Computed values

Compound & Space group & Functional & Result \\
\hline
orthorhombic KCuZrS3 & Cmcm, orthorhombic & DFT (r2SCAN) & per-axis rms displacement of K atoms from equilibrium at 298 K 0.146 Å; per-axis rms displacement of Cu atoms from equilibrium at 298 K 0.112 Å; per-axis rms displacement of Zr atoms from equilibrium at 298 K 0.093 Å; per-axis rms displacement of S atoms from equilibrium at 298 K 0.091 Å \\
A15 V3Ir & Pm-3n, cubic & DFT (r2SCAN) & per-axis rms displacement of V atoms from equilibrium at 298 K 0.058 Å; per-axis rms displacement of Ir atoms from equilibrium at 298 K 0.051 Å \\